DFT results

r2SCAN meta-GGA predicts that TaIrSn in F-43m has a unit cell volume of 237.4 Å³, a number of atoms in the cell of 12 and a volume per atom of 19.78 Å³.
HSE06 hybrid DFT gives tungstia in P-421m, no. 113 a unit cell volume (16 atoms) of 221.8 Å³.
DFT-LDA predicts that Pb4SiGe5 in Cm, no. 8 has a unit cell volume of 540.9 Å³ and a number of formula units Z of 2.
PET-OMat-S (machine-learned potential) predicts that TiGeO4 in Pmn21, no. 31 has a unit cell volume of 122.8 Å³ and a number of atoms in the cell of 12.
DFT (PBEsol) gives GaAuRb2Cl6 in Fm-3m, no. 225 a unit cell volume of 1015 Å³ and a number of atoms in the cell of 40.
DFT (PBEsol) gives RhIr3Fe in Cm, no. 8 (remark: not the ground state) a unit cell volume (10 atoms) of 134.1 Å³ and a volume per atom of 13.41 Å³.
r2SCAN meta-GGA gives NaOs(PO4)2 in C2/m a unit cell volume of 305.3 Å³, a number of atoms in the cell of 24 and a volume per atom of 12.72 Å³.
DFT (PBEsol) gives CrCoO3 in R-3, no. 148 a unit cell volume (hexagonal axes, Z = 6) of 266.4 Å³.
r²SCAN+rVV10 gives AgSbI4 in Imma, no. 74 a unit cell volume of 887.0 Å³ and a number of atoms in the cell of 24.
HSE12s predicts that Al4MgLa in F-43m, no. 216 has a unit cell volume (24 atoms) of 502.2 Å³.
DFT (PBE) gives TiScSnLaO6 in F-43m, no. 216 a unit cell volume (40 atoms) of 517.3 Å³.
PET-OMat-S (machine-learned potential) predicts that NaSbN2 in R-3m, no. 166 has a unit cell volume (hexagonal axes, Z = 3) of 154.7 Å³.
r²SCAN+rVV10 predicts that Dy3Si2O6Cl5 in C2/m, no. 12 has a unit cell volume of 1218 Å³ and a number of atoms in the cell of 64.
r²SCAN+rVV10 predicts that Al3PSe2S in Cm has a unit cell volume (14 atoms) of 263.1 Å³.
PET-OMAD-S (machine-learned potential) predicts that white tin (elemental tin) has a unit cell volume (4 atoms) of 107.1 Å³.
r2SCAN meta-GGA predicts that Ag8In3Sn in R3m has a unit cell volume (hexagonal axes, 36 atoms) of 724.5 Å³.
r2SCAN meta-GGA gives FeNiP in P-62m a unit cell volume of 98.37 Å³, a number of formula units Z of 3 and a volume per atom of 10.93 Å³.
r2SCAN meta-GGA gives Zn3Lu in Pnma, no. 62 a unit cell volume of 274.6 Å³ and a number of formula units Z of 4.
r2SCAN meta-GGA predicts that Zn7AgCa2 in P-4m2, no. 115 has a unit cell volume (Z = 1) of 189.1 Å³.
PET-OMat-S (machine-learned potential) gives Ni2Co4Fe6Mn3 in P-1, no. 2 a unit cell volume (15 atoms) of 161.7 Å³ and a volume per atom of 10.78 Å³.
DFT (PBEsol) predicts that epsilon1-tricopper germanide has a unit cell volume (8 atoms) of 98.02 Å³ and a volume per atom of 12.25 Å³.
r2SCAN meta-GGA gives CsYHgBr6 in P312 a unit cell volume of 374.3 Å³, a number of atoms in the cell of 9 and a volume per atom of 41.59 Å³.
r2SCAN meta-GGA gives TiYAs in P4/nmm, no. 129 a unit cell volume of 121.1 Å³ and a number of atoms in the cell of 6.
r2SCAN meta-GGA gives BaPdAl in Pbcm a unit cell volume (12 atoms) of 301.3 Å³ and a volume per atom of 25.11 Å³.
DFT-LDA gives Sc4IrAg3 in P4/mmm a unit cell volume of 143.0 Å³ and a number of formula units Z of 1.
r2SCAN meta-GGA gives HgCu2SiS2Se2 in Fmm2, no. 42 a unit cell volume (Z = 4) of 667.6 Å³.
rigid-ion Morse (force field) gives magnesium metagermanate ilmenite a unit cell volume (hexagonal axes, 30 atoms) of 297.7 Å³.
HSE06 hybrid DFT predicts that AlSiCN in P3m1, no. 156 has a unit cell volume of 41.40 Å³, a number of formula units Z of 1 and a volume per atom of 10.35 Å³.
HSE06 hybrid DFT predicts that HfCu2BaSe4 in I222, no. 23 has a unit cell volume (Z = 2) of 440.1 Å³.
r2SCAN meta-GGA predicts that SnCrNaO4 in Pm, no. 6 has a unit cell volume (Z = 1) of 90.51 Å³.
r²SCANh predicts that NaLi3TiO4 in P-43m has a unit cell volume of 119.9 Å³, a number of formula units Z of 1 and a volume per atom of 13.32 Å³.
r²SCAN+rVV10 predicts that ZnMn2SiS5 in P21 has a unit cell volume (36 atoms) of 763.9 Å³.